Computed values

Compound & Space group & Method & Peak figure of merit with holes at 600 K for the lattice scaled from 300 K \\
\hline
CuPt-ordered GaAlAs2 & R3m & derived from AMSET without the carriers' screening of phonons (r2SCAN's bands fitted to HSE06's, with spin-orbit coupling), and from the phonons' Boltzmann equation (r2SCAN+rVV10) & 0.085 \\